Computed values

Crystal, Symmetry, Case, Theory, Remark, Result
barium titanium selenide, P63/mmc, "neutral Se vacancy, Se-rich conditions", r²SCAN+rVV10, "Another defect let the crystal relax to a form that is 11 meV per atom lower, so the crystal is unstable at 0 K, and these numbers are for the undistorted form", unrelaxed formation energy 2.02 eV
BaZnGe, P63/mmc, "neutral Ba vacancy, Ba-rich conditions", r²SCAN, -, unrelaxed formation energy 3.57 eV
Al5P3Se3, Pmm2, "neutral Al vacancy, at (0, 0.34, 0.01), Wyckoff 2g, in the Al-rich regime", r²SCAN, -, unrelaxed formation energy 4.63 eV
beta′-MoO3, P21/c, "neutral Mo vacancy, site 4e at 0.46 0.53 0.71, Mo-rich", r²SCAN, -, unrelaxed formation energy 17.60 eV; change of net moment 2 μB